1. Ag2Au5Ga [Pbam, No. 55]: DFT-r2SCAN real part of the dielectric function at 633 nm -16, ε″(633 nm) 9.5
2. SrHfAs2 [R-3m, No. 166]: DFT-r2SCAN real part of the dielectric function at 633 nm 4.5, ε″(633 nm) 15